{"formula": "GePN3", "sg": "P21", "xc": "r²SCAN", "G [GPa]": 95, "Young modulus [GPa]": 225}
{"formula": "Sc5CuAu4", "sg": "No. 123", "xc": "r²SCAN", "G [GPa]": 43.2, "Young modulus [GPa]": 115, "Poisson's ratio (μ)": 0.33, "density [g/cm³]": 9.45, "K [GPa]": 112, "universal elastic anisotropy index": 0.44}
{"formula": "AgCdBeBS4", "sg": "No. 82", "xc": "r2SCAN+rVV10", "G [GPa]": 33, "Young modulus [GPa]": 88}
{"formula": "AgAl(SeO4)2", "sg": "No. 12", "xc": "r²SCAN", "G [GPa]": 29.2, "Young modulus [GPa]": 73.8, "Poisson's ratio (μ)": 0.26, "density [g/cm³]": 4.49, "K [GPa]": 36.2, "universal elastic anisotropy index": 3.3}